Q: What does r2SCAN meta-GGA give for Zr4TiC4 (zirconium titanium carbide) (I4/m)?
A: The lattice parameter a is 7.321 Å, the c-axis lattice parameter is 4.699 Å, the ρ is 6.077 g cm⁻³ and the avg. NN distance rNN is 2.215 Å.